Computed values

| Crystal | Space group | Case | Method | Remark | Complex binding energy (energy cost of separating the pair) for Sc(Hf)′ + F(i)′ → (Sc(Hf)–F(i))′′ [eV] |
|---|---|---|---|---|---|
| monoclinic HfO2 | P21/c | Sc on Hf's site next to interstitial F | PBE0 | Sc_Hf–F_i can rearrange into a lower defect; F_i can rearrange into a lower defect | -0.12 |